Q: What does DFT (r2SCAN) give for K$_{4}$IO$_{6}$ (R-3c, rhombohedral)?
A: The modulus of the O atomic spin moment with SO coupling is 0.15 Bohr magnetons and the total spin mag. moment incl. SO coupling is 1.00 μB per formula unit.

Task: estimate the DFT (r2SCAN) result for NpAgSb2 (P4/nmm).
Answer: modulus of the Np atomic spin moment with SO coupling 3.66 Bohr magnetons

Task: estimate the DFT (r2SCAN) result for RhPd2Pt5 (Fmmm).
Answer: modulus of the Rh atomic spin moment with SO coupling 0.94 Bohr magnetons, modulus of the Pd atomic spin moment with SO coupling 0.23 Bohr magnetons, modulus of the Pt atomic spin moment with SO coupling 0.30 Bohr magnetons and total spin mag. moment incl. SO coupling 2.81 μB per formula unit

Q: What does r²SCAN+rVV10 give for GdUTe$_{6}$ (Amm2, orthorhombic)?
A: The modulus of the Gd atomic spin moment with SO coupling is 7.04 Bohr magnetons, the modulus of the U atomic spin moment with SO coupling is 2.39 Bohr magnetons and the total spin mag. moment incl. SO coupling is 2.40 μB per formula unit.

Q: What does DFT (r2SCAN) give for PbFePtO$_{6}$ (P-3, trigonal)?
A: The modulus of the Fe atomic spin moment with SO coupling is 2.18 Bohr magnetons.

Task: estimate the DFT (r2SCAN) result for Hf5Fe4Ni (P4/mmm).
Answer: modulus of the Ni atomic spin moment with SO coupling 0.26 Bohr magnetons

Task: estimate the r²SCAN+U result for FeSnIrO$_{6}$ (P-31c, trigonal).
Answer: modulus of the Fe atomic spin moment with SO coupling 4.03 Bohr magnetons, modulus of the Ir atomic spin moment with SO coupling 0.62 Bohr magnetons and total spin mag. moment incl. SO coupling 3.27 μB per formula unit

Task: estimate the r²SCAN+rVV10 result for Ca2Eu2Bi2O (I4/mmm).
Answer: modulus of the Eu atomic spin moment with SO coupling 6.60 Bohr magnetons

Q: What does DFT (r2SCAN) give for NiIr$_{3}$ (P4/mmm, tetragonal)?
A: The modulus of the Ni atomic spin moment with SO coupling is 0.26 Bohr magnetons and the total spin mag. moment incl. SO coupling is 0.31 μB per formula unit.

Q: What does r²SCAN+U give for U$_{5}$O$_{12}$Cl (Pmma, orthorhombic)?
A: The modulus of the U atomic spin moment with SO coupling is 0.82 Bohr magnetons.